{"formula": "Ca3La3(BO3)5", "sg": "No. 186", "xc": "DFT-r2SCAN", "remark": "signs depend on the cell's orientation", "NLO coefficient d33 [pm/V]": 1.64, "NLO coefficient d31 [pm/V]": -0.38}
{"formula": "KNbSi2O7", "sg": "P4bm", "xc": "DFT-r2SCAN", "remark": "signs depend on the cell's orientation", "NLO coefficient d33 [pm/V]": 6.25, "NLO coefficient d31 [pm/V]": 1.90}
{"formula": "CaTiSi2O7", "sg": "No. 5", "xc": "DFT-r2SCAN", "remark": "signs depend on the cell's orientation", "NLO coefficient d14 [pm/V]": -3.81, "NLO coefficient d22 [pm/V]": -2.87, "NLO coefficient d23 [pm/V]": 2.24, "NLO coefficient d16 [pm/V]": 1.17}
{"formula": "Ca4BiPO", "sg": "No. 107", "xc": "DFT-r2SCAN", "remark": "signs depend on the cell's orientation", "NLO coefficient d33 [pm/V]": 7.72, "NLO coefficient d31 [pm/V]": -2.84}
{"formula": "ZnIn2TiO6", "sg": "No. 146", "xc": "DFT-r2SCAN", "remark": "signs depend on the cell's orientation", "NLO coefficient d11 [pm/V]": 5.24, "NLO coefficient d33 [pm/V]": -2.87, "NLO coefficient d31 [pm/V]": -2.72, "NLO coefficient d22 [pm/V]": -2.10}